DFT results

Ca3B2N4 (Cmce) by r²SCAN -> mean Bader charge (Ca) 1.54 e, mean Bader charge (B) 2.13 e, mean Bader charge (N) -2.22 e
K₂TmPuO₆ (No. 225) by r²SCAN -> energy of formation -2.77 eV/atom
Sr₂Ca₆Mn₈O₂₁ (No. 1) by r2SCAN+U -> resistivity times mean free path along worst axis 131 ×10⁻¹⁶ Ω m², spin polarisation of current 100 %
L21 Fe₂VAl(1 1 1) surface, a half layer of Fe termination above V and, on the other side, a half layer of Fe termination above Al by r²SCAN -> mean surface energy 3.89 J/m², mean tensile surface stress averaged over directions 2.1 N/m
FePt5Zn4 (P4/mmm), (110) surface, 7.9 Å film by r2SCAN+rVV10 -> work function 4.84 eV
BaTeF₆ (No. 148), gap: G0W0 by G₀W₀@r2SCAN -> calculated least direct gap by G0W0, before the exciton 6.65 eV
HfPtCuIn (F-43m) by r²SCAN -> elastic constant (C11) 180 GPa, elastic constant (C12) 154 GPa, elastic constant (C44) 80.5 GPa
Ga2Al3P3Sb2 (R3m) by GGA-PBEsol -> lowest optical phonon at the zone centre (negative if imaginary) 36.80 cm⁻¹
CsH₂PO₂ (No. 62) by r²SCAN -> density 2.96 g/cm³, energy above competing phases 41 meV/atom, cohesive energy 3.85 eV/atom
Dy₂Rh₃Ge₅ (No. 72) by r²SCAN -> electrons per atom (filled shells, Dy 5d) 2.2, band centre from the Fermi level (filled shells, Dy 5d) -2.85 eV, electrons per atom (filled shells, Rh 4d) 8.4, band centre from the Fermi level (filled shells, Rh 4d) -3.12 eV, electrons per atom (filled shells, Ge 4s) 1.3, band centre from the Fermi level (filled shells, Ge 4s) -9.23 eV
KIBr₄ (No. 140) by r2SCAN+rVV10 -> electrons per atom (filled shells, K 3p) 6.0, band centre from the valence band top (filled shells, K 3p) -11.82 eV, electrons per atom (filled shells, I 5p) 4.1, electrons per atom (filled shells, Br 4p) 5.4, band centre from the valence band top (filled shells, Br 4p) -1.17 eV
Ge₃F₈ (No. 14), F vacancy (V(F)), Wyck. 4e, frac. coords 0.33 0.19 0.04, defect's lowest-energy growth limit by r2SCAN+rVV10 with HSE06 band edges -> formation energy with Fermi level at valence band top (charge +1) -1.78 eV, formation energy with Fermi level at valence band top (charge 0) 1.49 eV, formation energy with Fermi level at valence band top (charge -1) 3.79 eV
Ta₂CrAl₃ (No. 166) by r²SCAN -> energy of formation -0.27 eV/atom
BaCa₂YPt (No. 123) by r²SCAN -> interband ε2 (0.5 eV) 42, interband ε2 (0.75 eV) 35, interband ε2 (1 eV) 26, interband ε2 (1.25 eV) 22, interband ε2 (1.5 eV) 15, interband ε2 (2 eV) 12
amorphous NiTiNbZr (atomic ratio Ni:Ti:Nb:Zr = 59:25:9:7) by r²SCAN (remark: a learned potential made the glass; this method failed its lab check) -> total thermal conductivity (100 K) 1.88 W/(m K), total thermal conductivity (150 K) 2.66 W/(m K), total thermal conductivity (200 K) 3.37 W/(m K), total thermal conductivity (250 K) 4.07 W/(m K), total thermal conductivity (400 K) 6.14 W/(m K), total thermal conductivity (500 K) 7.53 W/(m K)
Ti₃ON (No. 161) by r²SCAN -> nearest neighbours (Ti–N) 2.06 Å, nearest neighbours (Ti–O) 2.07 Å
Ta2AuAl, (110) film, about 8 Å thick, with Sn for the outermost Al by SG4 -> density of states within about 0.2 eV of the Fermi level 0.577 states/eV per atom
CsRb₂PbBr₅ (No. 71) by r2SCAN+rVV10 shifted to the HSE06 gap -> onset of direct absorption at 1 per μm 3.47 eV, calculated onset above band gap 0.09 eV, onset of direct absorption at 10 per μm 3.47 eV, direct absorption at 589 nm 0.00 per μm, efficiency of an ideal solar cell 0.5 μm thick by direct absorption 1.4 %
LaHfO2(AsO4) (P2/c) by r2SCAN+rVV10 -> calculated band gap 4.70 eV
K₃InCl₆ (No. 14) by r2SCAN+rVV10 -> electron density of states mass 0.80 m_e, effective density of conduction states at 300 K 1.8e+19 per cm³, distance to the next conduction band 0.37 eV, hole mass 3.9 m_e, hole density of states mass 3.5 m_e, effective density of valence states at 300 K 1.6e+20 per cm³
Sc₃Se (No. 62), In replacing Sc (In(Sc)) (14-fold site), 1/24 substitution by r²SCAN -> density of states within about 0.4 eV of the Fermi level 0.889 states/eV per atom
alpha-CrF₄ by HSE -> calculated least direct gap 3.49 eV
pyrite IrTe₂(1 0 0) surface by r2SCAN+rVV10 -> surface energy 0.63 J/m2
monoclinic HfO2 (P21/c), In on Hf's site next to N on O's site by r²SCAN -> metastable transition level above valence band (+3/+2) 0.81 eV, metastable transition level above valence band (+2/+1) 0.71 eV, metastable transition level above valence band (+1/0) 1.46 eV, metastable transition level above valence band (0/-1) 1.17 eV, metastable transition level above valence band (-1/-2) 1.30 eV